Crystal; Space group; Method; Result
LaZn2P2; P-3m1; r2SCAN; "La 5d orbital occupancy per atom 2.3; DOS-weighted average of E − E_F over occupied La 5d states -3.48 eV; La 4f orbital occupancy per atom 0.2; DOS-weighted average of E − E_F over occupied La 4f states -2.58 eV; Zn 3d orbital occupancy per atom 10; DOS-weighted average of E − E_F over occupied Zn 3d states -8.29 eV"
Sr2AuSn3; Cm; r2SCAN; "Drude plasma energy ħΩ_p 2.87 eV; rms Fermi velocity ⟨v_F²⟩^(1/2) 4.20 ×10⁵ m/s; ρ·λ 26.8 ×10⁻¹⁶ Ω m²; minimum unscreened plasma frequency 2.25 eV; largest intraband plasma frequency 3.28 eV; ρλ product along the best axis 21.5 ×10⁻¹⁶ Ω m²"